GGA-PBEsol predicts that AgZn5 (Cmmm) (remark: without LO-TO splitting) has a highest-frequency Γ mode without LO–TO splitting of 187 cm^-1.